Calculated properties

Compound, Symmetry, Functional, Result
monoclinic potassium iron niobium selenide KFeNbSe3, P21/m, r²SCAN, unit cell volume (Z = 2) 282.0 Å³; volume per atom 23.50 Å³
TaGe, Cmmm, GGA-PBEsol, unit cell volume (4 atoms) 75.49 Å³
tetragonal Pt4Ni3PdAu4Al4, I4mm, PET-OMat-S (machine-learned potential), unit cell volume 470.9 Å³; number of atoms in the cell 32
La2TiMnS6, Fm-3m, SevenNet-l3i5 (machine-learned potential), unit cell volume (40 atoms) 811.0 Å³
VRuP, Pnma, r²SCAN, unit cell volume (Z = 4) 159.0 Å³
cinnabar (HgS), -, DFT-LDA, unit cell volume 131.8 Å³; number of atoms in the cell 6
HfSi2C3, P63mc, PET-OMat-S (machine-learned potential), unit cell volume (Z = 2) 148.2 Å³
chalcopyrite CdSnAs2, -, GGA-PBE, unit cell volume (16 atoms) 470.7 Å³
monoclinic sodium lithium cerium oxide Na2Li2CeO4, C2/m, r²SCAN, unit cell volume 240.3 Å³; number of formula units Z 2
tetragonal Li-Sc-Tl compound LiScTl2, P4/mmm, r²SCAN, unit cell volume 87.76 Å³; number of atoms in the cell 4; volume per atom 21.94 Å³
cubic Mg-Sc-Au-Cu compound MgScAuCu, F-43m, GGA-PBEsol, unit cell volume 270.4 Å³; number of formula units Z 4
monoclinic barium calcium americium oxide Ba2CaAmO6, P21/c, r²SCAN, unit cell volume (20 atoms) 321.0 Å³
cubic Hf-Rh-Cu-Sn compound HfRhCuSn, F-43m, r²SCAN, unit cell volume 263.7 Å³; number of atoms in the cell 16; volume per atom 16.48 Å³
tetragonal barium silver aluminum sulfide BaAg2AlS4, I-42m, HISS, unit cell volume 365.0 Å³; number of atoms in the cell 16
rock-salt CaSe, Fm-3m, r²SCAN, unit cell volume 209.9 Å³; number of atoms in the cell 8
La2NiTe, R-3m, PET-OMat-S (machine-learned potential), "unit cell volume (hexagonal axes, 12 atoms) 357.9 Å³"
Na2SnZrTe4, P2/m, DFT-LDA, unit cell volume 230.1 Å³; number of formula units Z 1
orthorhombic SnGeSeTe, Pmc21, r2SCAN+rVV10, unit cell volume 223.6 Å³; number of atoms in the cell 8; volume per atom 27.95 Å³
monoclinic platinum indium silicide PtInSi2, P21/m, r²SCAN, unit cell volume (Z = 20) 1544 Å³; volume per atom 19.30 Å³
tetragonal Ca-In-Ga compound CaIn5Ga, P4/mmm, r²SCAN, unit cell volume 180.6 Å³; number of atoms in the cell 7; volume per atom 25.80 Å³
Ti2CP, P63/mmc, r²SCAN, unit cell volume 100.9 Å³; number of atoms in the cell 8
tetragonal yttrium ruthenium rhodium germanide YRuRhGe2, I-4m2, r²SCAN, unit cell volume 175.0 Å³; number of formula units Z 2
orthorhombic Ti-Fe-Ir-Bi compound Ti9Fe4Ir3Bi2, Imm2, r²SCAN, unit cell volume 587.5 Å³; number of formula units Z 2
Pt4Al7Sn, P-43m, r2SCAN-L, unit cell volume 214.4 Å³; number of formula units Z 1